Computed values

[r²SCAN] a-Si0.7Mg0.3O1.03N0.44/MoS2 monolayer gate stack (remark: a learned potential made the glass; this method failed its lab check): ρ (insulator) = 2.603 g/cc, relative permittivity of the insulating film at optical frequencies = 2.742
[r²SCAN] a-Ga0.8Si0.2O1.6/4H-SiC gate stack (remark: a learned potential made the glass): ρ (insulator) = 4.233 g/cc, relative permittivity of the insulating film at optical frequencies = 2.976
[r²SCAN] a-Ga0.6Zr0.4O1.24N0.31/4H-SiC gate stack (remark: a learned potential made the glass): ρ (insulator) = 5.10 g/cc, relative permittivity of the insulating film at optical frequencies = 4.27